Simulation summary

formula, symmetry, case, experiment, functional, remark, result
Sn, Pm-3m, no spin, "Sn (I41/amd): cohesive energy 3.12 eV per atom (sublimation energy); Sn (β (white, body-centred tetragonal), I41/amd): density 7.29 g/cm³", r2SCAN+rVV10, -, density 7.02 g/cm³; cohesive energy 3.37 eV/atom; states at Fermi level 0.534 per eV per atom
FrCuUS3, Cmcm, -, -, r2SCAN+rVV10, -, energy above hull 0.0 meV/atom; density 6.41 g/cm³; formation energy with spin-orbit coupling -1.482 eV/atom
AlN(000-1)/Ni2Ga3 interface, -, -, -, r2SCAN with HSE06 band edges, this method failed its lab check, electron barrier 2.60 eV; hole barrier 3.00 eV
AgBiIn4S8, R3m, electrons, -, HSE06 + spin-orbit coupling, -, highest power factor over relaxation time (300 K) 1.8 ×10¹⁰ W/(m K² s); highest power factor over relaxation time (600 K) 4.9 ×10¹⁰ W/(m K² s); highest power factor over relaxation time (900 K) 8.8 ×10¹⁰ W/(m K² s)
orthorhombic Te2SO7, Pmn2_1, -, -, r2SCAN+rVV10, -, mean Bader charge (Te) 2.53 e; mean Bader charge (S) 4.04 e; mean Bader charge (O) -1.30 e
triclinic GaS2, P-1, -, -, r2SCAN+rVV10 and r2SCAN, -, strongest infrared line 274 cm-1; strongest infrared line's intensity 211 km/mol; total infrared intensity 684 km/mol; highest polar longitudinal frequency 416 cm-1
TlInS, Cmcm, -, -, PBEsol, without LO-TO splitting, highest zone-center phonon frequency 206 cm⁻¹
"amorphous HfO2-TiO2-La2O3-BaO (24.4 mol% TiO2, 11.1 mol% La2O3 and 11.1 mol% BaO, balance HfO2)", -, -, -, r2SCAN+rVV10, a learned potential made the glass; this method failed its lab check; its conductivities tend to be low, Allen-Feldman thermal conductivity (100 K) 0.362 W/(m K); Allen-Feldman thermal conductivity (150 K) 0.489 W/(m K); Allen-Feldman thermal conductivity (200 K) 0.585 W/(m K); Allen-Feldman thermal conductivity (250 K) 0.654 W/(m K); Allen-Feldman thermal conductivity (400 K) 0.767 W/(m K); Allen-Feldman thermal conductivity (500 K) 0.802 W/(m K)
wolframite-type indium orthotantalate, -, -, -, r2SCAN, -, mean electronic permittivity 4.50; mean static permittivity 16.5; mean polar phonon 75 meV; mean phonon 46 meV
hexagonal MgRh3B2, P6/mmm, -, -, r2SCAN, -, mean Bader basin volume (Mg) 6.4 Å³; mean Bader basin volume (Rh) 18.0 Å³; mean Bader basin volume (B) 7.3 Å³
Ti3NbZn2, P4/mmm, -, -, r2SCAN, -, net magnetic moment 0.00 μB per atom
orthorhombic LiTi2O4, Imm2, -, -, r2SCAN, -, net magnetic moment 0.00 μB per atom
LiMg6ScO8, P4/mmm, -, -, r2SCAN, -, nearest neighbours (Mg–O) 2.06 Å; nearest neighbours (Li–O) 2.10 Å; nearest neighbours (Sc–O) 2.10 Å
hexagonal U2Ir3Zn, P6_3/mmc, (0001) surface, -, r2SCAN, -, work function 3.19 eV
rhombohedral Pd2AuIn4, R-3m, -, -, r2SCAN, -, bulk modulus 89 GPa
orthorhombic Ca2ZnBiSb, Pmmn, -, -, r2SCAN+rVV10, -, bulk over shear modulus 1.68; longitudinal sound speed 3.68 km/s; transverse sound speed 2.12 km/s; mean sound speed 2.35 km/s; Debye temperature 229 K; minimum lattice thermal conductivity 0.47 W/(m K)
Mg3Au2Zn9, Immm, -, -, r2SCAN, -, reflectance (450 nm) 72 %; reflectance (550 nm) 75 %; reflectance (633 nm) 76 %; reflectance (650 nm) 76 %
Sr2MgMoO6, I4/m, -, -, r2SCAN, -, gap slope with pressure 10.0 meV/GPa; computed gap slope with log volume -1.43 eV; computed least direct gap slope with log volume -1.44 eV; hydrostatic bulk modulus 143 GPa
hexagonal Nb2Cr3Ir, P6_3/mmc, -, -, r2SCAN, -, "sizes of spin moments (with spin-orbit coupling, Cr) 1.66 μB"
gugiaite (Ca2BeSi2O7), -, -, -, r2SCAN, -, rms displacement along one axis at 0 K (Ca) 0.049 Å; rms displacement along one axis at 0 K (Be) 0.059 Å; rms displacement along one axis at 0 K (Si) 0.040 Å; rms displacement along one axis at 0 K (O) 0.056 Å
I-42d CuBS2(110)/C2/m Al2O3(100), -, -, -, r2SCAN+rVV10 with HSE06 band edges, -, valence offset (film less substrate) 1.58 eV; conduction offset (film less substrate) -2.32 eV
Mg2NiCu4Zn, P4/mmm, -, -, r2SCAN, -, resistivity times mean free path along worst axis 9.19 ×10⁻¹⁶ Ω m²
trigonal PbCdSe2, P3m1, -, -, PBEsol, -, volume 32.6 Å³ per atom
Li2AlGaSe2Te2, P1, -, -, AM05, doubtful: it includes the strain energy of another functional's geometry, formation energy -0.75 eV per atom
TaMo8, I4/mmm, -, -, r2SCAN, -, density 11.03 g/cm³; energy above competing phases 1 meV/atom; states at Fermi level 0.38 per eV per atom
tetragonal Pt15CuZn4, P4/mmm, -, -, r2SCAN, -, interband ε2 (3 eV) 12; interband ε2 (5 eV) 4.6
monoclinic La2Zr3Si4, P2_1/c, -, -, r2SCAN, -, net magnetic moment 0.06 μB per atom
rhombohedral SrPdCl6, R-3m, -, -, PBEsol+DMFT, -, largest lasting moment of a d shell in the paramagnet 0.037 μB; largest instantaneous moment of a d shell 1.062 μB
triclinic Sr3Si2B6O16, P-1, 600 K, -, r2SCAN, -, median speed (heat carriers along the worst direction) 2.1 km/s; median lifetime (heat carriers along the worst direction) 4.4 ps
triclinic Pb7GaZr8O24, P1, -, -, B3LYP, the magnetic order is undecided, net magnetic moment 0.03 μB per atom
triclinic gold dichloride (AuCl2), P-1, -, -, r2SCAN+rVV10, -, elastic constant (C11) 32.9 GPa; elastic constant (C12) 8.1 GPa; elastic constant (C13) 17.9 GPa; elastic constant (C22) 27.5 GPa; elastic constant (C23) 15.1 GPa; elastic constant (C33) 38.8 GPa
orthorhombic BaMg5Pd2, Immm, -, -, r2SCAN, -, reflectance (450 nm) 65 %; reflectance (550 nm) 75 %; reflectance (633 nm) 78 %; reflectance (650 nm) 79 %